DFT results

MnTi₂ZrO₆ (R3); PET-OMat-S (machine-learned potential); unit cell volume (hexagonal axes): 345.6 Å³; number of formula units Z: 3; volume per atom: 11.52 Å³
Ca₂Pt₃Zn (R3̄m); r2SCAN+SOC; unit cell volume (hexagonal axes): 329.2 Å³; number of atoms in the cell: 18; volume per atom: 18.29 Å³
Ga₂SbP (P4̄m2); DFT-PBEsol; unit cell volume: 96.25 Å³; number of formula units Z: 1; volume per atom: 24.06 Å³
Zr2C (P42/mnm); DFT (LDA); unit cell volume: 97.55 Å³; number of atoms in the cell: 6; volume per atom: 16.26 Å³
Ge₂BiInS₅ (P3m1); rev-vdW-DF2; unit cell volume: 200.6 Å³; number of atoms in the cell: 9
Ga₅N₂P₂As (R3m); DFT-r2SCAN; unit cell volume (hexagonal axes): 509.3 Å³; number of formula units Z: 3
HfTiO4 (I-4m2); r2SCAN+D3(BJ)-ATM; unit cell volume (12 atoms): 151.7 Å³; volume per atom: 12.64 Å³
Mg₂CdZnS₄ (P4mm); DFT-PBEsol; unit cell volume (8 atoms): 141.5 Å³
o-hafnium oxide (Pca2₁); SevenNet-l3i5 (machine-learned potential); unit cell volume: 135.3 Å³; number of formula units Z: 4
MgCdSSe (R3m); DFT-PBE; unit cell volume (hexagonal axes): 316.8 Å³; number of atoms in the cell: 12
PdGeS₄ (C2/m); r2SCAN+D3(BJ); unit cell volume (Z = 2): 228.6 Å³
RbSnSbI₆ (P312); r2SCAN+rVV10; unit cell volume: 418.1 Å³; number of atoms in the cell: 9
HgSnAs (C2); DFT-PBEsol; unit cell volume (Z = 4): 313.6 Å³
Ca₄Pd₂Ag₃ (P3̄m1); DFT-r2SCAN; unit cell volume: 205.7 Å³; number of atoms in the cell: 9
InGa₃S₄Te₂ (P1); DFT-r2SCAN; unit cell volume: 271.7 Å³; number of atoms in the cell: 10
Ge₃SiC₂ (Cm); DFT-PBEsol; unit cell volume: 175.6 Å³; number of formula units Z: 2
La₂PdGa₇ (P4mm); DFT-r2SCAN; unit cell volume: 201.5 Å³; number of atoms in the cell: 10
ScCuF₄ (R3̄m); PET-MAD-S 1.6+D3(BJ) (machine-learned potential); unit cell volume (hexagonal axes): 206.7 Å³; number of formula units Z: 3
CdAc2O4 (Fmmm); SG4; unit cell volume (Z = 4): 462.4 Å³
ScZrC (C2/m); DFT-r2SCAN; unit cell volume (12 atoms): 209.2 Å³
Pr(SO₄)(OH) (P2₁/c); DFT-r2SCAN; unit cell volume: 375.4 Å³; number of formula units Z: 4; volume per atom: 11.73 Å³
ZrRuSb (P6₃mc); DFT-r2SCAN; unit cell volume: 118.2 Å³; number of formula units Z: 2
CaPbZr₂O₆ (P4/mmm); DFT (LDA); unit cell volume (10 atoms): 136.3 Å³
PdAu₅ (Cmmm); DFT-HSE06; unit cell volume (12 atoms): 205.2 Å³